Simulation summary

NaFe2S4 [P2/m, no. 10] by PBE -> unit cell volume 130.3 Å³, number of formula units Z 1
Pt2Al [Pnma, no. 62] by r2SCAN -> unit cell volume (12 atoms) 175.2 Å³, volume per atom 14.60 Å³
Mg4TeS2Se [Pmm2, no. 25] by optB88-vdW -> unit cell volume 214.0 Å³, number of formula units Z 1
PrCuGe2 [Cmcm, no. 63] by r2SCAN -> unit cell volume (16 atoms) 312.8 Å³, volume per atom 19.55 Å³
Cu [Fm-3m] by PET-OMAD-S (machine-learned potential) -> unit cell volume (4 atoms) 45.27 Å³
IrNiSi [P63/mmc, no. 194] by PBEsol -> unit cell volume (6 atoms) 71.91 Å³
Y4InN3 [P63/mmc, no. 194] by r2SCAN+rVV10 -> unit cell volume 283.4 Å³, number of atoms in the cell 16
InGaSe3 [P63/mmc, no. 194] by MACE-MPA-0 (machine-learned potential) -> unit cell volume (Z = 2) 255.9 Å³
ordered Zr0.5Ti0.5O2 [P21/m, no. 11] by PBE -> unit cell volume (12 atoms) 134.2 Å³, volume per atom 11.18 Å³
Ba5Co5O14 [C2, no. 5] by r2SCAN+U -> unit cell volume (Z = 2) 660.5 Å³
SiC [Imm2, no. 44] by PET-OMat-S (machine-learned potential) -> unit cell volume (12 atoms) 132.0 Å³
Ba4Fe3TiO12 [Cm] by r2SCAN -> unit cell volume (40 atoms) 526.4 Å³